{"formula": "CaZnO₂(102)", "sg": "Pnma", "xc": "DFT (r2SCAN)", "E_surf [J/m^2]": 1.20}